alpha-(UO₂)₂(C₂O₄)(OH)₂·2H₂O, negative charge carriers (e⁻); r²SCAN + spin-orbit coupling (remark: The electrons are so heavy that they may hop rather than move in bands, which the calculation assumes); Seebeck coefficient at 600 K (doping 1e+18 per cm³): -853 μV/K; Seebeck coefficient at 600 K (doping 1e+19 per cm³): -654 μV/K; Seebeck coefficient at 600 K (doping 1e+20 per cm³): -456 μV/K; Seebeck coefficient at 600 K (doping 1e+21 per cm³): -254 μV/K